Computed values

Mg3MoN4 in Pmn21 by HSE06 hybrid DFT → calculated E_g (direct) 4.33 eV
Rb2S in P63/mmc by HSE06+D3 → calculated E_g (direct) 3.05 eV, calculated electronic band gap E_g with SOC included 3.00 eV, crystal density 3.12 g/cc, decomposition energy ΔE_d (compound minus competing phases) 205 meV per atom [measured: Rb2S (Fm-3m): density = 2.912 g/cm³ (given as specific gravity)]
Sc2S3 in Fddd by HSE06 hybrid DFT → calculated E_g (direct) 2.02 eV, calculated electronic band gap E_g with SOC included 1.96 eV [measured: band gap = 2.8 eV]
Re2O7 in P212121 by DFT (PBE) (remark: it relaxed far from the starting structure) → calculated E_g (direct) 2.85 eV
Ba3As2S7 in C2/c by HSE06 hybrid DFT → calculated E_g (direct) 3.03 eV, calculated electronic band gap E_g with SOC included 2.98 eV
FeB2 in Pnma by r2SCAN meta-GGA → calculated E_g (direct) 0.78 eV
CoSc2IO8 in Cmmm by HSE06 hybrid DFT → calculated E_g (direct) 3.26 eV, calculated electronic band gap E_g with SOC included 3.23 eV
TlPdI2Br6 in P1 by HSE06 hybrid DFT → calculated E_g (direct) 1.17 eV
Li6InN3 in P-1 by r²SCANh → calculated E_g (direct) 2.51 eV, crystal density 3.43 g/cc, decomposition energy ΔE_d (compound minus competing phases) 30 meV per atom
Cs3Bi5Cu2S10 in Pnnm by HSE06 hybrid DFT → calculated E_g (direct) 1.48 eV, calculated electronic band gap E_g with SOC included 1.00 eV, calculated E_g^dir (with SOC) 1.00 eV
Dy3Ga5O12 in Ia-3d by B3LYP (remark: 4f levels left out) → calculated E_g (direct) 5.43 eV
MgHg2CdS4 in I-42m by HSE06 hybrid DFT → calculated E_g (direct) 1.73 eV
SrPd(SeO3)2 in C2/c by HSE06 hybrid DFT → calculated E_g (direct) 3.67 eV, calculated electronic band gap E_g with SOC included 3.32 eV
CaZnPBr in R-3m by HSE06 hybrid DFT → calculated E_g (direct) 2.20 eV, calculated electronic band gap E_g with SOC included 2.13 eV
Ca2(O2)F2 in C2/m by HSE06 hybrid DFT → calculated E_g (direct) 6.29 eV, calculated electronic band gap E_g with SOC included 5.81 eV
MgNi(OH)2Cl2 in P3m1 by HSE06 hybrid DFT → calculated E_g (direct) 5.02 eV